First-principles data

Calculations on C20H16CoN6O10 (P-1) with r²SCAN+rVV10 yield a valence band edge splitting ΔE_v between spin channels of 0.58 eV and a CBM offset between the two spin channels of 0.14 eV. Calculations on MgFeSi4O10 (P4/ncc) with r²SCAN+U yield a valence band edge splitting ΔE_v between spin channels of 0.42 eV and a CBM offset between the two spin channels of 0.05 eV. Calculations on CrSeI (Cmcm) with r²SCAN+rVV10 yield a valence band edge splitting ΔE_v between spin channels of 0.07 eV and a CBM offset between the two spin channels of 1.49 eV. Calculations on Mn2Ti3W(PO4)6 (R3) with r²SCAN+U yield a valence band edge splitting ΔE_v between spin channels of 1.99 eV and a CBM offset between the two spin channels of 0.07 eV. Calculations on Ce3CuSiS7 (P63) with r²SCAN yield a valence band edge splitting ΔE_v between spin channels of 1.02 eV and a CBM offset between the two spin channels of 0.26 eV. Calculations on CsTlNpBr6 (P-31c) with r²SCAN+U yield a valence band edge splitting ΔE_v between spin channels of 0.15 eV and a CBM offset between the two spin channels of 0.84 eV. Calculations on GdInCl6 (C2) with r²SCAN+rVV10 yield a valence band edge splitting ΔE_v between spin channels of 0.10 eV and a CBM offset between the two spin channels of 0.04 eV. Calculations on NaZnF4 (P2_1/c) with r²SCAN yield a valence band edge splitting ΔE_v between spin channels of 0.03 eV and a CBM offset between the two spin channels of 6.43 eV. With r²SCAN+U+rVV10, we obtain for BeCrSnF6 (P1) a valence band edge splitting ΔE_v between spin channels of 1.95 eV and a CBM offset between the two spin channels of 0.39 eV. With r²SCAN+rVV10, we obtain for C8H14CuN4O8 (P2_1/c) a valence band edge splitting ΔE_v between spin channels of 0.30 eV and a CBM offset between the two spin channels of 1.54 eV. With r²SCAN, we obtain for Nb3P6TeO24 (R3) a valence band edge splitting ΔE_v between spin channels of 2.66 eV and a CBM offset between the two spin channels of 0.12 eV. Calculations on BiTiWO6 (C2) with r²SCAN+U yield a valence band edge splitting ΔE_v between spin channels of 1.16 eV and a CBM offset between the two spin channels of 0.18 eV. Calculations on Fe3Ge2O8 (P21/c) with r²SCAN+U yield a valence band edge splitting ΔE_v between spin channels of 1.06 eV and a CBM offset between the two spin channels of 0.09 eV. With r²SCAN, we obtain for Eu2BN2Br (R-3m) a valence band edge splitting ΔE_v between spin channels of 2.93 eV and a CBM offset between the two spin channels of 0.17 eV. Calculations on Cs3UI6 (P4_2/m) with r²SCAN+U yield a valence band edge splitting ΔE_v between spin channels of 1.58 eV and a CBM offset between the two spin channels of 0.44 eV. With r²SCAN+U, we obtain for Na2SrMnV2O8 (P21/c) a valence band edge splitting ΔE_v between spin channels of 1.83 eV and a CBM offset between the two spin channels of 0.02 eV. With r²SCAN+rVV10, we obtain for NaBi2USe6 (R3) a valence band edge splitting ΔE_v between spin channels of 0.00 eV and a CBM offset between the two spin channels of 0.45 eV. With r²SCAN+U, we obtain for RbFeTeO6 (P312) a valence band edge splitting ΔE_v between spin channels of 0.07 eV and a CBM offset between the two spin channels of 0.43 eV. Calculations on NaAg2PuCl6 (R-3) with r²SCAN+U yield a valence band edge splitting ΔE_v between spin channels of 0.66 eV and a CBM offset between the two spin channels of 1.31 eV. With r²SCAN+rVV10, we obtain for Rb3CeSc2Se6 (C2/m) a valence band edge splitting ΔE_v between spin channels of 1.39 eV and a CBM offset between the two spin channels of 0.04 eV. Calculations on Fr3Ce(PO4)2 (P-3m1) with r²SCAN+U yield a valence band edge splitting ΔE_v between spin channels of 2.27 eV and a CBM offset between the two spin channels of 0.56 eV. Calculations on Rb4LaCe3S8 (R-3m) with r²SCAN+rVV10 yield a valence band edge splitting ΔE_v between spin channels of 2.04 eV and a CBM offset between the two spin channels of 0.11 eV. Calculations on RbPb2NpBr8 (P2/m) with r²SCAN+U yield a valence band edge splitting ΔE_v between spin channels of 0.90 eV and a CBM offset between the two spin channels of 0.03 eV. With r²SCAN, we obtain for barite-type EuSO4 a valence band edge splitting ΔE_v between spin channels of 4.86 eV and a CBM offset between the two spin channels of 0.40 eV. With r²SCAN+U, we obtain for Na3CrO4 (P2_1) a valence band edge splitting ΔE_v between spin channels of 2.44 eV and a CBM offset between the two spin channels of 0.86 eV. With r²SCAN+U, we obtain for K2BaUF8 (I-4m2) a valence band edge splitting ΔE_v between spin channels of 3.20 eV and a CBM offset between the two spin channels of 1.08 eV. Calculations on Li2LaCeF8 (I-4) with r²SCAN+U yield a valence band edge splitting ΔE_v between spin channels of 4.50 eV and a CBM offset between the two spin channels of 0.86 eV. Calculations on CaGd4ON4 (I4/m) with r²SCAN yield a valence band edge splitting ΔE_v between spin channels of 0.83 eV and a CBM offset between the two spin channels of 0.58 eV. With r²SCAN+U, we obtain for In2NpBr6 (P21/c) a valence band edge splitting ΔE_v between spin channels of 0.06 eV and a CBM offset between the two spin channels of 0.77 eV. With r²SCAN+U, we obtain for KBe2MoF8 (R-3) a valence band edge splitting ΔE_v between spin channels of 1.79 eV and a CBM offset between the two spin channels of 0.16 eV. Calculations on SrVO3 (Cmcm) with r²SCAN+U yield a valence band edge splitting ΔE_v between spin channels of 2.07 eV and a CBM offset between the two spin channels of 0.09 eV. Calculations on CaPaBr6 (C2/m) with r²SCAN+rVV10 yield a valence band edge splitting ΔE_v between spin channels of 2.14 eV and a CBM offset between the two spin channels of 0.48 eV.